* Li₄Sr₃Ge₂N₆ [C2/m]: DFT (r2SCAN) net moment 0.00 μB/formula unit
* L21 GdAu₂In: DFT-PBEsol (remark: other calculations of this phase find no net moment) total magnetic moment 7.10 μB/formula unit
* FeMnPdNi [Pmmm]: DFT-PBEsol (remark: another spin order may be lower) total spin moment 7.04 μB per formula unit
* vuorelainenite (MnV₂O₄): AM05 total magnetic moment 1.18 μB/formula unit
* Ag2IBr [Pna21]: r2SCAN+rVV10 total spin moment per formula unit 0.00 μB
* PtSnTe [P213]: DFT (r2SCAN) magnetic moment per formula unit 0.00 μB
* BaTa₅Ni₃ [R-3m]: DFT (r2SCAN) (remark: the magnetic order is undecided) total magnetic moment 0.69 μB per formula unit
* TaCo₂In [Fm-3m]: hybrid DFT (HSE06) net moment 2.39 μB/formula unit
* double perovskite Sr₂YbNbO₆: RPBE total spin moment per formula unit 1.0 μB
* Zn4SeS3 [P-43m]: hybrid DFT (HSE06) total magnetic moment 0.00 μB per formula unit
* alpha-MoB2 [P6/mmm]: DFT (r2SCAN) magnetic moment per formula unit 0.00 μB
* KRhTe₂ [R-3m]: r2SCANh magnetic moment 0.00 μB per formula unit